At the LDA level, PtIn2 in I4/mcm, no. 140 shows a DOS near E_F (about ±0.4 eV) of 0.406 states/eV per atom.
According to r²SCAN+rVV10, amorphous HfAlOxNy (Hf:Al = 93:7, O:N = 69:31) (remark: a learned potential made the glass) has a site-averaged Al Born charge of 3.00 e, a site-averaged Hf Born charge of 4.90 e, a site-averaged N Born charge of -3.22 e and a site-averaged O Born charge of -2.62 e.